Calculated properties

sodium manganese phosphide NaMnP (P4/nmm, No. 129) / r2SCAN meta-GGA (remark: doubtful) / cell volume V: 101.7 Å³ / number of formula units Z: 2
potassium iridium silver hydride K$_{2}$IrAgH$_{6}$ (P$\bar{3}$m1, No. 164) / r2SCAN meta-GGA / cell volume V (Z = 1): 151.6 Å³